Calculated properties

Q: What does dielectric-dependent PBE0 give for the AlO0.33N0.78–monolayer WS2 interface (remark: a learned potential made the glass; this method failed its lab check)?
A: The calculated insulator gap is 4.364 eV.

Q: What does dielectric-dependent PBE0 give for the Ta0.6Si0.4O2.3–GaN interface (remark: a learned potential made the glass)?
A: The calculated insulator gap is 6.38 eV.

Task: estimate the dielectric-dependent PBE0 result for the Sn0.6Zr0.4O2–4H-SiC interface (remark: a learned potential made the glass).
Answer: calculated insulator gap 4.272 eV

Task: estimate the dielectric-dependent PBE0 result for the B0.6Nb0.4O1.9–InGaSb2 interface (remark: a learned potential made the glass; this method failed its lab check).
Answer: calculated insulator gap 6.251 eV